Computed values

| Formula | Symmetry | Theory | Result |
|---|---|---|---|
| Nb₂Ta₂HfN₅ | R-3m | PET-OMat-S (machine-learned potential) | cell volume (hexagonal axes) 332.4 Å³; number of formula units Z 3 |
| GaAl₃Sb₄ | P-43m | LAK | cell volume 245.9 Å³; number of formula units Z 1 |
| Al₂Y₅Ca | I4/mmm | DFT-r2SCAN | cell volume 446.9 Å³; number of atoms in the cell 16; volume per atom 27.93 Å³ |
| WFeLaCaO₆ | P1 | r2SCAN+U | cell volume (20 atoms) 249.8 Å³ |
| NaGaS2 | I4/mcm | MS1 | cell volume 355.5 Å³; number of atoms in the cell 16 |
| Sc₄AsSe₄ | C2/m | PET-OMAD-S (machine-learned potential) | cell volume 389.7 Å³; number of atoms in the cell 18; volume per atom 21.65 Å³ |
| Al₂SiSe | I-42d | DFT-r2SCAN | cell volume 374.9 Å³; number of atoms in the cell 16 |
| OsCoRaO₆ | P312 | r2SCAN+U | cell volume 131.3 Å³; number of atoms in the cell 9 |
| SnVO₄ | Pmn2₁ | DFT-r2SCAN | cell volume (Z = 2) 144.7 Å³; volume per atom 12.05 Å³ |
| WNbSe₄ | P-6m2 | rVV10 | cell volume 132.8 Å³; number of formula units Z 1; volume per atom 22.13 Å³ |
| Al₃KO₅ | P2₁2₁2₁ | DFT-r2SCAN | cell volume (36 atoms) 476.3 Å³ |
| Si₂AsN₃ | P2₁ | DFT-r2SCAN | cell volume 140.1 Å³; number of formula units Z 2; volume per atom 11.68 Å³ |
| EuGe2-type calcium disilicide | - | PET-OMat-S (machine-learned potential) | cell volume 64.26 Å³; number of formula units Z 1 |
| Mg₂Ra₃As₄ | C2/m | r2SCAN+rVV10 | cell volume 561.2 Å³; number of atoms in the cell 18 |
| CrBO4 | I-4 | WC | cell volume (12 atoms) 147.9 Å³ |
| aluminum nitride (AlN) | R3m | MEAM (force field) | cell volume (hexagonal axes, Z = 15) 312.4 Å³; volume per atom 10.41 Å³ |